{"compound": "MgPtCuGa", "space_group": "F-43m, cubic", "method": "HSE", "remark": "without LO-TO splitting", "highest optical phonon frequency at Γ [cm-1]": 290}
{"compound": "Sr2BiNbO6", "space_group": "R-3, rhombohedral", "system": "cell parameters taken from Ba2BiNbO6", "method": "GGA-PBEsol", "remark": "without LO-TO splitting", "highest optical phonon frequency at Γ [cm-1]": 687}
{"compound": "Ta4Cr2C3", "space_group": "P3m1, trigonal", "method": "PET-OMat-S (machine-learned potential)", "remark": "without LO-TO splitting", "highest optical phonon frequency at Γ [cm-1]": 669}
{"compound": "FrK4Br5", "space_group": "Immm, orthorhombic", "system": "uniaxial strain ε = +1.2% along [010]", "method": "GGA-PBEsol", "remark": "without LO-TO splitting", "highest optical phonon frequency at Γ [cm-1]": 139}